We ran r2SCAN meta-GGA on YFe2Al (P63/mmc) (remark: not an altermagnet) and found that its current spin polarization along the optimal direction is 0.00 %, its maximum altermagnetic spin splitting is 0.00 eV and its mean altermagnetic band splitting is 0.000 eV.
When triclinic Gd3 O24 Y13 (P1) is calculated with r2SCAN meta-GGA (remark: not an altermagnet), the current spin polarization along the optimal direction is 0.00 %, the maximum altermagnetic spin splitting is 0.00 eV and the mean altermagnetic band splitting is 0.000 eV.